First-principles data

When AlGaN2(0001) covered by Ir2Si is calculated with r2SCAN, the interface energy is 1.46 J m⁻².

When c-BN(110) covered by Ti3Au is calculated with r2SCAN, the interface energy is 2.80 J m⁻².

When EuSi2 on Ge(110) is calculated with r2SCAN, the interface energy is 0.24 J m⁻².

We ran r2SCAN on α-FeSi2 on 6H-SiC(000-1) and found that its interface energy is 1.44 J m⁻².

When GaN(10-10) covered by Hf is calculated with r2SCAN, the interface energy is -3.07 J m⁻².

We ran r2SCAN on LaPd5 on O-terminated diamond(001) and found that its interface energy is -2.14 J m⁻².

When InP(110) covered by Eu is calculated with r2SCAN, the interface energy is -3.00 J m⁻².

When Si(100) covered by ScSi, with interfacial In is calculated with r2SCAN, the interface energy is 1.09 J m⁻².